DFT results

Crystal & Space group & Case & Method & Remark & Result \\
\hline
Fe$_2$Ca$_2$Ge$_2$N & C2/m & - & r2SCAN & - & a 10.70 angstrom; unit-cell edge length b 3.946 angstrom; unit-cell parameter c 6.917 angstrom \\
Cr2Ni6Ru & C2/m & - & r2SCAN & - & volume per atom 11.4 Å³ per atom \\
gallium-antimony-tellurium glass (26 at.% Ga, 20 at.% Sb and 54 at.% Te) & - & - & r2SCAN & a learned potential made the glass & static dielectric constant 24.464 \\
AlMnV & I4mm & - & r2SCAN & metallic, and in good metals electrons carry most of the heat & ratio of bulk to shear moduli (K/G) 1.13; P-wave velocity V$_P$ 6.52 km s⁻¹; shear sound velocity 4.15 km s⁻¹; average sound speed v$_{avg}$ 4.57 km s⁻¹; Debye temp. 565 K; minimum lattice contribution to the thermal conductivity 1.4 W m⁻¹ K⁻¹ \\
Mg4In5Sn2 & P2/m & - & r2SCAN & - & calculated fundamental gap including spin–orbit effects 0.00 eV \\
Tb$_2$Sn$_2$O$_7$ (terbium tin oxide) & Fd$\bar{3}$m & ion: Cu, by: interstitial, directions: 1 & a learned potential (on structures that it relaxed and DFT didn't) & - & MLFF-predicted migration energy E$_m$ of Cu_i along the easiest route 1.578 eV \\
ZnLiNaTe$_2$ & P3m1 & - & r2SCAN & - & ε(0) 11.4 \\
AlTi$_2$C & R$\bar{3}$m & - & r2SCAN & - & volume-specific absorption cross-section σ$_{abs}$/V of a small sphere in H₂O (400–700 nm) 13 μm²/μm³; volume-specific absorption cross-section σ$_{abs}$/V of a small sphere in H₂O (700–1350 nm) 5.3 μm²/μm³ \\